Computed values

At the DFT-r2SCAN level, InGa3Sb3As in R3m shows a formation energy of -0.27 eV per atom.
At the DFT-r2SCAN level, the Mo-Mn-Al compound MoMn4Al in F-43m (remark: metallic, and in good metals electrons carry most of the heat) shows a bulk over shear modulus of 1.19, a longitudinal sound speed of 5.26 km/s, a transverse sound speed of 3.31 km/s, a mean sound speed of 3.65 km/s, a Debye temperature of 458 K and a minimum lattice thermal conductivity of 1.2 W/(m K).